Computed values

Ba3Sr3Sb2N2 in P63/mmc
functional: r2SCAN+rVV10
average volume of barium atoms by Bader partitioning: 27.9 Å³
average volume of strontium atoms by Bader partitioning: 20.9 Å³
average volume of antimony atoms by Bader partitioning: 57.4 Å³
average volume of nitrogen atoms by Bader partitioning: 19.4 Å³

tetragonal CoNb2Ti2 in I4/mmm, No. 139
functional: r2SCAN meta-GGA
enthalpy of formation: -0.10 eV per atom

hexagonal ScTc4Zr in P63mc, No. 186
functional: r2SCAN meta-GGA
D_calc: 8.66 g/cc
formation energy ΔEcp relative to the most competing phases: -3 meV atom⁻¹
atomisation energy per atom: 6.14 eV per atom
DOS at the Fermi level: 0.97 per eV per atom

monoclinic Bi2O7Se in P21/c, No. 14
functional: r2SCAN+rVV10
bulk modulus: 53 GPa

Zr9S2 in I41/amd, (001) surface, ending in 2 Zr over 2 Zr and Zr and, on the other side, ending in 2 Zr over 4 S
functional: r2SCAN meta-GGA
γ_avg: 1.50 J/m2
tensile surface stress averaged over both faces and all in-plane directions: 2.6 N/m

tetragonal CuGaMg2Se4 in I-42m, No. 121
functional: r2SCAN meta-GGA
root-mean-square displacement of selenium along the c axis at 298 K: 0.104 Å
√⟨u_⊥c²⟩ of Se at 298 K: 0.106 Å

P42/mnm RuO2 (101)/P63/mmc WB2 (0001) stack
functional: r2SCAN+rVV10
ideal work of separation (W_sep): 4.85 J/m2
minimum atom–atom distance between film and substrate: 1.97 Å
work function of RuO2 minus that of WB2: 0.418 eV

tetragonal As2CoO4 in P42/m, No. 84
functional: r2SCAN+U
elastic stiffness constant C11: 81.2 GPa
elastic stiffness constant C12: 68.1 GPa
elastic stiffness constant C13: 36.5 GPa
elastic stiffness constant C33: 150 GPa
elastic stiffness constant C44: 32.4 GPa
elastic stiffness constant C66: 47.3 GPa

Zr4ZnSi in P4/mcc
functional: r2SCAN meta-GGA
minimum Si–Si interatomic distance: 2.64 Å
minimum Zn–Zn interatomic distance: 2.64 Å
minimum Zr–Si interatomic distance: 2.83 Å

orthorhombic BiLaTe in Pnma, No. 62
functional: r2SCAN+rVV10 shifted to the HSE06 gap
computed offset of the absorption onset above the band gap: 0.62 eV
lowest photon energy with direct absorption coefficient α_dir ≥ 10 μm⁻¹: 1.32 eV
linear absorption coefficient (direct transitions, 589 nm): 35 per μm
photovoltaic efficiency limit of a 0.5 μm film from direct optical transitions: 8.2 %

tetragonal Al2Fe2Ir2TiZr in P-4m2, No. 115
functional: r2SCAN meta-GGA
enthalpy of formation: -0.70 eV per atom

orthorhombic BrSSc in Pmmn, No. 59
functional: r2SCAN meta-GGA
net magnetic moment μ: 0.00 μB/atom